Ga8As7N (F-43m) was studied in DFT-r2SCAN, where its main component Vzz of the EFG tensor at N equals 0.00 ×10²¹ V/m².